First-principles data

r²SCAN shifted to the HSE06 gap run on strontium rhodium hydride (SrRhH5) (space group No. 57) finished: refractive index extrapolated to infinite wavelength = 2.29, ε∞ = 5.24, refractive index at 589 nm = 2.43, zero-frequency electronic birefringence Δn(0) = 0.033, Δn at 589 nm = 0.064, direct optical absorption onset E_onset at 1 μm⁻¹ = 3.04 eV
r²SCAN+SOC run on thallium vanadium oxide (Tl3VO4) (space group No. 44), n-type carriers finished: Seebeck coefficient at 300 K and a carrier concentration of 1e+18 cm⁻³ = -672 μV K⁻¹, Seebeck coefficient at 300 K and a carrier concentration of 1e+19 cm⁻³ = -475 μV K⁻¹, Seebeck coefficient at 300 K and a carrier concentration of 1e+20 cm⁻³ = -285 μV K⁻¹, Seebeck coefficient at 300 K and a carrier concentration of 1e+21 cm⁻³ = -116 μV K⁻¹
r²SCAN run on MnNi15Al4 intermetallic (space group No. 123) finished: minimum nickel–aluminum bond distance d_min = 2.49 Å, closest Ni–Ni contact distance = 2.49 Å, minimum manganese–nickel bond distance d_min = 2.50 Å
HSE06+SOC run on aluminum tin selenide (AlSnSe) (space group No. 166), free holes finished: Seebeck coefficient at 600 K and a carrier concentration of 1e+21 cm⁻³ = 17 μV K⁻¹
r²SCAN run on Gd3Mg3TlIn2 (space group P-62m) finished: calculated band gap with SOC = 0.00 eV
HSE06 run on CsF5KORbTi (space group No. 44) finished: softest optical mode frequency at q = 0 (negative if unstable) = -63.93 cm-1
r²SCAN with HSE06 band edges run on yttrium scandium selenide (YSc3Se6) (space group No. 11), missing yttrium atom finished: transition level ε(0/-1) measured from the VBM = 0.03 eV, transition level ε(0/-1) measured down from the CBM = 1.14 eV, transition level ε(-1/-3) measured from the VBM = 0.41 eV, transition level ε(-1/-3) measured down from the CBM = 0.76 eV
r²SCAN+rVV10 run on Ba2MgBi2 (space group Cmc21) finished: mh* along a = 0.28 m0, mh* (∥ b) = 0.75 m0, hole effective mass along [001] = 0.98 m0
r²SCAN+SOC run on rock salt CZr, free holes (remark: The undoped crystal's own electrons and holes change the coefficient by 10 μV/K or more up to 10²¹ per cm³ at 300 K, up to 10²¹ at 600 K and up to 10²¹ at 900 K, and the second set's often at heavier doping and lower temperature too. Those values, of which some even have their sign reversed, hang on the overlap, and on giving electrons and holes the same relaxation time. r2SCAN can close a real gap. HSE06 gives these bands no gap) finished: largest ratio of power factor to scattering time at 300 K = 0.0087 ×10¹⁰ W/(m K² s), largest ratio of power factor to scattering time at 600 K = 0.057 ×10¹⁰ W/(m K² s), largest ratio of power factor to scattering time at 900 K = 0.48 ×10¹⁰ W/(m K² s)
r²SCAN run on potassium thulium niobium oxide (K3TmNb2O8) (space group No. 164) (remark: 4f levels left out) finished: E_hull = 25 meV per atom, mass density = 4.15 g/cm^3
r²SCAN+rVV10 with HSE06 band edges run on Ti(0001) on KCl(110) (rock salt structure) finished: Schottky barrier to the conduction band = 1.31 eV
r²SCAN+rVV10 with HSE06 band edges run on vertical SnSe2/HfSeS heterostructure of monolayers (remark: this method failed a lab check: barrier for holes) finished: barrier height for holes going from HfSeS to SnSe2 = 0.368 eV